DFT-r2SCAN gives La3IrSi2 (space group Pnma, No. 62) a formation energy of -0.9 eV/atom.
r²SCAN+rVV10 gives In2ClF (space group P21/m, No. 11) a distance to the next valence band of 1.82 eV.
DFT-r2SCAN gives Ba2Ga3Sn (space group Pmm2, No. 25) a unscreened plasma energy of free electrons of 2.48 eV, a least unscreened plasma energy over polarisations of 2.32 eV, a lowest plasmon of 10.64 eV, a plasmonic quality −ε1/ε2 at 633 nm of 0.03, a sunlight absorbed by an opaque piece of 56 % and a daylight through a 10 nm film of 37 %.
DFT-r2SCAN predicts that EuCrTeO6 (space group P-31c, No. 163) (at 600 K) has a median free path (heat carriers) of 15 nm, a median speed (heat carriers) of 2.6 km/s and a median lifetime (heat carriers) of 5.3 ps.
DFT-r2SCAN predicts that Ba2AgO2F (space group R-3m, No. 166) has a lowest optical phonon at the zone centre (negative if imaginary) of 46.02 cm⁻¹, a mean lattice thermal conductivity at 300 K of 1.402 W/(m K), a lattice thermal conductivity across the c axis at 300 K of 1.249 W/(m K), a lattice thermal conductivity along the c axis at 300 K of 1.706 W/(m K) and a mean lattice thermal conductivity at 300 K with a single isotope of each element of 1.404 W/(m K).
DFT-r2SCAN predicts that La2Mn3RhP4 (space group P-4m2, No. 115) has a bulk modulus of 78 GPa.
DFT-PBEsol predicts that ordered Mg0.5Zn0.5O (space group P4/mmm, No. 123) has a lowest optical phonon at the zone centre (negative if imaginary) of 182.1 cm⁻¹, a mean lattice thermal conductivity at 300 K of 18.02 W/(m K), a lattice thermal conductivity across the c axis at 300 K of 18.05 W/(m K), a lattice thermal conductivity along the c axis at 300 K of 17.95 W/(m K) and a mean lattice thermal conductivity at 300 K with a single isotope of each element of 18.46 W/(m K).
r²SCAN+rVV10 with HSE06 band edges predicts that Fm-3m Co2MnGa(111) on P-6c2 BaTiSi3O9(0001) (remark: this method failed a lab check: a barrier's change between two metals on one substrate) has an electron barrier of 1.22 eV and a hole barrier of 3.85 eV.
DFT-r2SCAN predicts that the (311) surface of thiospinel MnCr2S4 (remark: may be polar) has a surface energy of 1.0 J/m2.
DFT-r2SCAN gives MgTiPd4Zn2 (space group P4/mmm) an interband ε2 (0.5 eV) of 48, an interband ε2 (0.75 eV) of 31, an interband ε2 (1 eV) of 23, an interband ε2 (1.25 eV) of 18, an interband ε2 (1.5 eV) of 18 and an interband ε2 (2 eV) of 22.
SCAN gives ordered In0.5Al1.5NAs (space group P3m1, No. 156) a formation energy of -0.5 eV/atom.
r²SCAN+rVV10 predicts that Na15Ba12PdAs16 (space group Cm, No. 8) has a shear modulus of 24 GPa and a Young's modulus of 59 GPa.